{"compound": "AlVSbO6", "space_group": "P42nm", "method": "r2SCAN+U", "main component V_zz of the EFG tensor at Al [×10²¹ V/m²]": 0.66, "aluminum electric field gradient (EFG) asymmetry parameter": 0.34, "unsigned quadrupole coupling constant (QCC) of Al [MHz]": 2.34, "highest nuclear quadrupole resonance frequency of aluminum [MHz]": 0.687, "main component V_zz of the EFG tensor at V [×10²¹ V/m²]": 9.02, "vanadium electric field gradient (EFG) asymmetry parameter": 0.21}
{"compound": "orthorhombic intermetallic CaLa3Pt2", "space_group": "Pmc2_1", "method": "r2SCAN meta-GGA", "main component V_zz of the EFG tensor at Ca [×10²¹ V/m²]": 0.71, "calcium electric field gradient (EFG) asymmetry parameter": 0.70, "unsigned quadrupole coupling constant (QCC) of Ca [MHz]": 0.699, "highest nuclear quadrupole resonance frequency of calcium [MHz]": 0.142}
{"compound": "CaPd2Au", "space_group": "R-3m", "method": "r2SCAN meta-GGA", "main component V_zz of the EFG tensor at Pd [×10²¹ V/m²]": -8.73, "palladium electric field gradient (EFG) asymmetry parameter": 0.77, "unsigned quadrupole coupling constant (QCC) of Pd [MHz]": 139, "highest nuclear quadrupole resonance frequency of palladium [MHz]": 38.3}
{"compound": "tetragonal intermetallic V4Mo4Cr", "space_group": "I4/mmm", "method": "r2SCAN meta-GGA", "main component V_zz of the EFG tensor at V [×10²¹ V/m²]": -0.05, "vanadium electric field gradient (EFG) asymmetry parameter": 0.67, "unsigned quadrupole coupling constant (QCC) of V [MHz]": 0.067, "highest nuclear quadrupole resonance frequency of vanadium [MHz]": 0.014, "main component V_zz of the EFG tensor at Cr [×10²¹ V/m²]": 0.98, "chromium electric field gradient (EFG) asymmetry parameter": 0.00}
{"compound": "trigonal HgMnTeO6", "space_group": "P312", "method": "r2SCAN+U", "main component V_zz of the EFG tensor at O [×10²¹ V/m²]": -10.9, "oxygen electric field gradient (EFG) asymmetry parameter": 0.57, "unsigned quadrupole coupling constant (QCC) of O [MHz]": 6.75, "highest nuclear quadrupole resonance frequency of oxygen [MHz]": 1.92}
{"compound": "hexagonal iridium indium germanide (IrIn6Ge2)", "space_group": "P-62m", "method": "r2SCAN meta-GGA", "main component V_zz of the EFG tensor at Ge [×10²¹ V/m²]": 3.58, "germanium electric field gradient (EFG) asymmetry parameter": 0.00, "unsigned quadrupole coupling constant (QCC) of Ge [MHz]": 17.0, "highest nuclear quadrupole resonance frequency of germanium [MHz]": 2.83}
{"compound": "MgZn3O4", "space_group": "Cm", "method": "r2SCAN meta-GGA", "main component V_zz of the EFG tensor at Mg [×10²¹ V/m²]": 0.43, "magnesium electric field gradient (EFG) asymmetry parameter": 0.56, "unsigned quadrupole coupling constant (QCC) of Mg [MHz]": 2.09, "highest nuclear quadrupole resonance frequency of magnesium [MHz]": 0.595}
{"compound": "hexagonal lanthanum iron aluminum germanide (La3FeAl3Ge2)", "space_group": "P-62m", "method": "r2SCAN meta-GGA", "main component V_zz of the EFG tensor at Al [×10²¹ V/m²]": -2.23, "aluminum electric field gradient (EFG) asymmetry parameter": 0.10, "unsigned quadrupole coupling constant (QCC) of Al [MHz]": 7.90, "highest nuclear quadrupole resonance frequency of aluminum [MHz]": 2.36, "main component V_zz of the EFG tensor at Ge [×10²¹ V/m²]": -11.9, "germanium electric field gradient (EFG) asymmetry parameter": 0.00}